Simulation summary

HSE06 run on hexagonal BN, Sb diffusing interstitially, +1 charge state, unpaired electrons: 2 finished: migration barrier in the (0 0 1) plane = 0.01 eV